* BiCl<sub>6</sub>K<sub>3</sub> (Fm-3m, no. 225): MACE-MPA-0+D3(BJ) (machine-learned potential) unit cell volume (Z = 4) 1397 Å³, volume per atom 34.92 Å³
* PdSbSr (P6<sub>3</sub>/mmc, no. 194): GGA-PBEsol cell volume (6 atoms) 158.4 Å³
* Ni<sub>3</sub>O<sub>8</sub>SbZn<sub>2</sub> (R-3m, no. 166): r²SCAN (remark: not the ground state) volume of the conventional unit cell (hexagonal axes) 447.5 Å³, number of formula units Z 3, volume per atom 10.65 Å³
* Ir<sub>2</sub>LiZn (Fm-3m, no. 225): r²SCAN conventional cell volume 205.6 Å³, number of formula units Z 4